Calculated properties

At the PBEsol level, ullmannite-type IrSbSe [P213] shows a ⟨ε$_∞$⟩ of 18.28, a polarization-averaged long-wavelength refractive index of 4.275 and a birefringence Δn (n$_e$ − n$_o$) of 0.000.
At the r2SCAN level, Ga$_3$RhSc$_4$ [P4/mmm] (remark: metallic, and in good metals electrons carry most of the heat) shows a B/G of 2.46, a longitudinal wave velocity of 5.11 km s⁻¹, a shear sound velocity of 2.62 km s⁻¹, an average speed of sound of 2.94 km s⁻¹, a T$_D$ of 333 K and a lower limit of lattice thermal conductivity of 0.84 W/m-K.